DFT results

With PET-OMat-S (machine-learned potential), we obtain for PdAu2Zn2 (space group R-3m) a unit cell volume (hexagonal axes) of 239.4 Å³ and a number of formula units Z of 3.